Calculations on Li10SiP2Se12 (P42mc) with DFT-HSE06 yield an effective mass of electrons of 0.46 m0.
Calculations on HfZr3C4 (Pm-3m, cubic) with DFT-r2SCAN yield a V/N of 13 Å3/atom.
With HSE06 + SOC, we obtain for electrons as charge carriers in TeO2 (Fdd2, orthorhombic) a maximum PF/τ at 300 K of 6.3 ×10¹⁰ W/(m K² s), a maximum PF/τ at 600 K of 21 ×10¹⁰ W/(m K² s) and a maximum PF/τ at 900 K of 39 ×10¹⁰ W/(m K² s).
Calculations on Cu2SnTe3 (Cmc2_1, orthorhombic) with DFT-r2SCAN yield a V/N of 29 Å3/atom.
With DFT-r2SCAN, we obtain for Co2InGa (P4/mmm, tetragonal) (remark: metallic, and in good metals electrons carry most of the heat) a Pugh's ductility index (B/G) of 1.90, a speed of longitudinal sound waves of 4.95 km/s, a v_t of 2.75 km/s, an average sound velocity of 3.06 km/s, a Debye temp. of 383 K and an amorphous limit of the lattice thermal conductivity of 1.0 W/m-K.
With DFT-r2SCAN, we obtain for Ba3Y2Cu2PtO10 (C2/m, monoclinic) an average linear CTE at 100 K of 6.2 ×10⁻⁶ K⁻¹, an average linear CTE at 200 K of 9.3 ×10⁻⁶ K⁻¹, an average linear CTE at 300 K of 10.6 ×10⁻⁶ K⁻¹, an average linear CTE at 400 K of 11.3 ×10⁻⁶ K⁻¹, an average linear CTE at 500 K of 11.6 ×10⁻⁶ K⁻¹ and an average linear CTE at 700 K of 11.9 ×10⁻⁶ K⁻¹.
Calculations on ZnSnAsP (Cc, monoclinic) with DFT-r2SCAN (remark: signs depend on the cell's orientation) yield a bare electronic contribution to r23 of -3.93 pm/V, a bare electronic contribution to r13 of 3.88 pm/V, a bare electronic contribution to r42 of -3.91 pm/V, a bare electronic contribution to r51 of 3.84 pm/V, a bare electronic contribution to r11 of -0.98 pm/V and a bare electronic contribution to r33 of -0.10 pm/V.
Calculations on VAu3 (R-3m, rhombohedral) with PBEsol+SOC yield a net magnetization of 0.8 μ_B/atom.
With r2SCAN+U, we obtain for LaPuCl6 (P-6, hexagonal) a Pu-site μ_spin magnitude (incl. SOC) of 4.64 μ_B and a total spin moment (SOC included) of 4.85 μB per formula unit.
Calculations on InGaTeS5 (P1, triclinic) with DFT-HSE06 yield a theoretical bandgap of 3.0 eV.
With QSGW with the vertex, we obtain for cadmium thiogallate (CdGa2S4) (geometry optimized with r2SCAN) a theoretical minimum direct band gap of 3.84 eV. As measured, it has a smallest direct gap of 3.25 eV (thiogallate, 300 K, forbidden transition, optical).
Calculations on the BaAl2O(BO3)2(01-12) surface (R32, rhombohedral) (B-terminated, with O beneath, from the bulk band edges) with DFT-r2SCAN yield a surface ionisation energy of 5.8 eV.
With DFT (LDA), we obtain for TaRhCu2Ni2 (Imm2) a density of states N(E) averaged over approximately E_F ± 0.2 eV of 0.674 states/eV per atom.
With DFT-HSE06, we obtain for the Sr7CaPt2O12(10-11) surface (R32, rhombohedral) (Sr-terminated, with O beneath, from the bulk band edges) a surface ionisation energy of 4.7 eV.
With HSE06 + SOC, we obtain for electrons as charge carriers in CdZnGe2P4 (I-4, tetragonal) a highest power factor normalised by the relaxation time at 300 K with a Seebeck coefficient of magnitude no less than 100 microvolts per K of 6.1 ×10¹⁰ W/(m K² s) and a highest power factor normalised by the relaxation time at 600 K with a Seebeck coefficient of magnitude no less than 100 microvolts per K of 53 ×10¹⁰ W/(m K² s).
With DFT-r2SCAN, we obtain for MnUSe3 (Cmcm) a d_NN(Mn–Se) of 2.58 angstrom and a d_NN(U–Se) of 2.86 angstrom.
Calculations on interstitial O (O_i) in SrCa2O3 (P-3m1, trigonal) with r2SCAN with HSE06 band edges yield a transition level ε(1+/0) measured from the VBM of 0.60 eV, a donor ionization energy (1+/0) of 4.40 eV, a transition level ε(0/2-) measured from the VBM of 3.13 eV and a transition level ε(0/2-) measured down from the CBM of 1.88 eV.
With DFT-r2SCAN, we obtain for Zr6AgBi2 (P-62m, hexagonal) a DOS at E_F with SOC of 0.76 per eV per atom.
Calculations on Ta on Sn's site next to Zn on Sn's site in rutile SnO2 (P42/mnm) with DFT-HSE06 (remark: the host may rearrange around Zn_Sn(+2)) yield a complex binding energy for E_F at the VBM (isolated defects minus complex) of -0.01 eV.
With DFT-HSE06, we obtain for NaAgPbF6 (P4_2nm, tetragonal) a theoretical minimum direct band gap of 2.21 eV, a theoretical energy gap including spin-orbit interaction of 2.00 eV and a theoretical direct gap E_g,dir with spin-orbit coupling included of 2.16 eV.
Calculations on Co4Au5In (P4/mmm, tetragonal) with MACE-MPA-0 (machine-learned potential) yield a C11 of 149.8 GPa, a C12 of 101.8 GPa, a C13 of 114.1 GPa, a C33 of 132.8 GPa and a C44 of -2.18 GPa.
With r2SCAN+rVV10, we obtain for AuAlTe2 (Cc, monoclinic) a K_0 of 20 GPa.
With PBEsol+SOC, we obtain for KPrO2 (R-3m, rhombohedral) a net magnetization of 0.5 μ_B/atom.
Calculations on La2Cu2O2SeS (P4mm, tetragonal) with DFT-r2SCAN yield a G-modulus of 40.0 GPa, a Young's modulus of elasticity of 104 GPa, a negative ratio of transverse to axial strain of 0.30, a mass per unit volume of 6.49 g/cc, a bulk modulus of 84.1 GPa and an elastic anisotropy (universal index) of 0.44.